CsYSe4 (P4/nbm), at 600 K | r²SCAN+rVV10 | frequency below which phonons contribute 50% of κL in 100 nm grains: 41 cm⁻¹ | frequency below which phonons contribute 90% of κL in 100 nm grains: 102 cm⁻¹
ZrNb (P4/nmm) | r2SCAN | E_f: 0.1 eV/atom
monoclinic CBr4 (C2/c), at 4 GPa | r²SCAN+D3(BJ) | lowest optical phonon frequency at Γ (imaginary shown as negative): 23.28 cm⁻¹
zirconium oxide (No. 137), absolute temperature 300 K | r2SCAN | 100 × F_cubic/F_harmonic at classical thermal displacements: 12 | 4ph percentage of the scattering rate of heat-carrying modes: 12 | tunnelling contribution as a percentage of thermal conductivity: 9
BAl₃N₂As₂ (No. 8) | MACE-MPA-0 (machine-learned potential) | bulk elastic modulus: 117 GPa
ordered MoAs₁.₅P₀.₅(201̄) surface (No. 8) | r2SCAN | Ead (intact NH₃, r2SCAN): -0.76 eV
Zr₂HfN₄ (No. 62) | r2SCAN | density ρ: 8.47 g/cm³ | decomposition energy (negative if stable): 50 meV atom⁻¹ | E_coh per atom: 7.05 eV/atom
Li2TbSbS4 (P2/m) | r2SCAN | electron density-of-states effective mass: 1.2 m₀ | effective DOS Nc (T = 300 K): 3.4e+19 cm⁻³ | energy separation to the next conduction band: 0.11 eV | hole effective mass: 0.38 m₀ | m*_DOS,h: 0.48 m₀ | NV (300 K): 8.3e+18 cm⁻³
wurtzite ZnS (P63mc), self-trapped hole | r2SCAN (remark: no self-trapped carrier was found) | self-trapping energy EST: 0.00 eV
Fe₂La₂O₅S₂ (No. 12) | r2SCAN | b-axis hole effective mass: 0.91 m₀ | m*h,a: 6.0 m₀
V5Ru (Cmmm) | r2SCAN | atomic volume: 13 Å³/atom
Fe(100)/Ca₄Bi₂O(001) | r²SCAN+rVV10 (remark: this method failed a lab check: work of separation) | work of separation per unit area: 1.15 J/m2
NdZnTl (P63/mmc) | r2SCAN | neodymium 5d occupation number per atom: 2.3 | neodymium 5d band centre (filled states only, Fermi level at zero): -1.88 eV | zinc 3d occupation number per atom: 10 | zinc 3d band centre (filled states only, Fermi level at zero): -7.41 eV | thallium 6s occupation number per atom: 1.4 | thallium 6s band centre (filled states only, Fermi level at zero): -7.10 eV
Fe₄Cu₃SmO₁₂ (No. 204) | r²SCAN+U (remark: 4f levels left out) | ΔE_hull: 6 meV atom⁻¹ | density ρ: 6.24 g/cm³ | total magnetic moment μ_tot excluding 4f electrons: 0.00 μB per formula unit
TiSr₂BaO₅ (No. 71) | r2SCAN | valence-band separation Ev1 − Ev2: 0.00 eV
aluminium nitride, C-on-N substitution adjacent to a Ti-on-Al substitution | HSE06 (remark: at or just beyond a band edge in HSE06) | transition level ε(−/2−) measured from the VBM: 5.85 eV | transition level ε(−/2−) measured down from the CBM: -0.25 eV
HfPS (No. 129) | SG4 | atomic volume: 16 Å³/atom
CdHPO3 (R-3) | r2SCAN | ΔE_hull: 0.0 meV atom⁻¹ | E_coh per atom: 4.23 eV/atom | density ρ: 4.29 g/cm³
monolayer HfSe₂ contacted by MoSi₂(110) | r²SCAN+rVV10 with HSE06 band edges (remark: this method failed a lab check: a barrier's change between two contacts, against spectra) | Schottky barrier height for electrons: 0.221 eV | Schottky barrier height for holes: 0.915 eV
MoW₂Te₂Se₄ (No. 156) | r²SCAN+rVV10 shifted to the HSE06 gap | zero-frequency electronic refractive index: 3.62 | ε∞: 13.1 | index of refraction n for 589 nm light: 4.32 | long-wavelength Δn: 0.805 | Δn at 589 nm: 1.254 | direct absorption edge (α = 1 μm⁻¹): 1.50 eV
Pa₃CeRb₄O₁₂ (No. 229) | r2SCAN | partial DOS of Ce 5d states at EF per eV and Ce atom: 0.046 | partial DOS of Ce 4f states at EF per eV and Ce atom: 0.38 | partial DOS of Pa 6d states at EF per eV and Pa atom: 0.026 | partial DOS of Pa 5f states at EF per eV and Pa atom: 0.21 | partial DOS of O 2p states at EF per eV and O atom: 0.49
C₁₅H₉NO₄S (No. 2) | r²SCAN+rVV10 | ΔE_hull: 210 meV atom⁻¹ | E_coh per atom: 5.45 eV/atom | density ρ: 1.62 g/cm³
cation-ordered orthorhombic zinc titanium nitride | HSE06 | E_f: -1.0 eV/atom
C₆H₅Cl₂NaO₄S (No. 14), Cl vacancy defect, defect on 4e at 0.42, 0.69, 0.92, at the chemical potentials of the phases the host would decompose to | r²SCAN+rVV10 with HSE06 band edges (remark: further charges may be stable) | formation energy with the Fermi level at midgap: 2.17 eV